Simulation summary

At the r²SCAN level, SrSiN2 (No. 14) shows a net moment of 0.00 μB/formula unit.

At the r²SCAN level, La2CuGa3 (P6/mmm) shows a net moment of 0.00 μB/formula unit.

According to r²SCAN, PbSb2S4 (R-3m) has a net moment of 0.00 μB/formula unit.

At the r²SCAN+rVV10 level, BaTeI (Immm) shows a net moment of 0.00 μB/formula unit.

At the GGA-PBEsol level, YMgHgIn (No. 216) shows a net moment of 0.00 μB/formula unit.

According to LDA, Co2Ir (No. 187) (remark: not the ground state) has a net moment of 2.84 μB/formula unit.

At the r²SCAN level, Mn3Ni3As2P (No. 189) shows a net moment of 0.00 μB/formula unit.

At the r²SCAN level, LuBiTa2O8 (No. 82) shows a net moment of 0.00 μB/formula unit.

According to GGA-PBEsol, La2NiIrSi2 (No. 44) has a net moment of 0.00 μB/formula unit.

According to r²SCAN, MnTh3N6 (No. 36) has a net moment of 1.0 μB/formula unit.

According to r²SCAN, L10 iron palladium has a net moment of 3.49 μB/formula unit.

According to r²SCAN+U, Co2Au2O5 (No. 105) has a net moment of 0.00 μB/formula unit.

According to LDA+U, TlCoCl3 (thallium cobalt trichloride) (No. 194) (remark: other calculations of this phase find no net moment) has a net moment of 2.99 μB/formula unit.

At the r²SCAN0 level, AgZn2F5 (No. 63) shows a net moment of 0.00 μB/formula unit.

According to r²SCAN+rVV10, CdTe2 (No. 205) has a net moment of 0.00 μB/formula unit.

According to B3PW91, La3NdTe4Cl4 (No. 25) (remark: another spin order may be lower) has a net moment of 3.0 μB/formula unit.

According to GGA-PBEsol, VPtGa (No. 63) has a net moment of 0.00 μB/formula unit.

At the r²SCAN+U+rVV10 level, CoBr2·2H2O (C2/m) shows a net moment of 0.00 μB/formula unit.

At the HSE level, Pt4Co4Si3Ge (Pm) (remark: another spin order may be lower) shows a net moment of 5.46 μB/formula unit.

At the GGA-PBEsol level, WCoNi6 (No. 123) (remark: another spin order may be lower) shows a net moment of 2.76 μB/formula unit.

At the optB88-vdW level, SrCaCuO2I2 (No. 104) shows a net moment of 0.00 μB/formula unit.

According to GGA-PBE, CaMn3Si7 (R-3c) (remark: another spin order may be lower) has a net moment of 6.24 μB/formula unit.

At the r²SCAN+rVV10 level, Cs2Ga7Te (No. 186) shows a net moment of 0.00 μB/formula unit.

At the r²SCAN level, Lu2ZnMnO6 (No. 14) shows a net moment of 3.0 μB/formula unit.